{"formula": "Ba3VNbO8", "sg": "R-3m, #166", "case": "random alloy", "xc": "r2SCAN meta-GGA", "ΔHf [eV/atom]": -3.1}
{"formula": "Hg2MgS4Sn", "sg": "I-42m, #121", "xc": "TASK", "calculated lowest direct band-gap energy E_dir [eV]": 1.894}
{"formula": "Cu2NbZn3", "sg": "P4/mmm, #123", "xc": "r2SCAN meta-GGA", "volume per atom [A^3/atom]": 14}
{"formula": "Hf3N2O3", "sg": "Cmc21, #36", "xc": "r2SCAN meta-GGA", "elastic modulus c44 [GPa]": 96.3, "elastic modulus c55 [GPa]": 95.9, "elastic modulus c66 [GPa]": 39.4}
{"formula": "NaF(100)/GaF3(01-12)", "xc": "r2SCAN+rVV10", "work of interfacial separation [J/m²]": 0.187, "shortest nearest-neighbor distance across the interface [Å]": 2.48, "interface dipole Δ [eV]": -0.0263}
{"formula": "Co3Na2O6", "sg": "C2/m, #12", "xc": "HSE06 hybrid DFT", "calculated smallest valence-to-conduction band separation at the same k-point [eV]": 2.81}
{"formula": "AuIrRhZn3Zr3", "sg": "P-6, #174", "xc": "r2SCAN meta-GGA", "absorptive part ε2 of the interband dielectric function averaged from 800 to 2500 nm": 43}
{"formula": "AsCaCdH", "sg": "R-3m, #166", "xc": "HSE06 hybrid DFT", "calculated smallest valence-to-conduction band separation at the same k-point [eV]": 1.93, "calculated E_gap with SO coupling [eV]": 1.56}